DFT results

- ZrO2 (P21/m): r2SCAN unit cell volume 983.6 Å³, number of formula units Z 26, volume per atom 12.61 Å³
- HfSn$_{2}$S$_{2}$Se$_{4}$ (P3m1, no. 156): r2SCAN+rVV10 volume of the unit cell 224.4 Å³, number of formula units Z 1
- CdBeSi$_{2}$As$_{4}$ (I$\bar{4}$, no. 82): HSE06 conventional cell volume 341.5 Å³, number of formula units Z 2
- Bi$_{2}$AlRh$_{3}$ (P6$_{3}$/mcm, no. 193): r2SCAN unit cell volume 241.0 Å³, number of formula units Z 2
- VMgO$_{3}$ (Imma, no. 74): r2SCAN+U unit-cell volume 217.4 Å³, number of atoms in the cell 20
- Zn$_{3}$BN$_{3}$ (P4/mmm, no. 123): MACE-MPA-0 (machine-learned potential) volume of the conventional unit cell (7 atoms) 76.42 Å³
- ZnPtRhSc (F$\bar{4}$3m, no. 216): PBEsol unit cell volume 237.8 Å³, number of atoms in the cell 16, volume per atom 14.86 Å³
- CoN (F-43m): PET-OMat-S (machine-learned potential) conventional cell volume (Z = 4) 76.71 Å³
- SnCdY (Pnma, no. 62): PBEsol volume of the conventional unit cell 291.5 Å³, number of atoms in the cell 12
- ordered MgSe$_{0.125}$Te$_{0.875}$ (Pmm2, no. 25): r2SCAN conventional cell volume 522.8 Å³, number of atoms in the cell 16
- indium monotelluride (InTe) (Cmcm, no. 63): r2SCAN+rVV10 volume of the unit cell 249.1 Å³, number of formula units Z 4, volume per atom 31.14 Å³
- YOsB2 (Pnma): r2SCAN unit-cell volume 199.2 Å³, number of formula units Z 4, volume per atom 12.45 Å³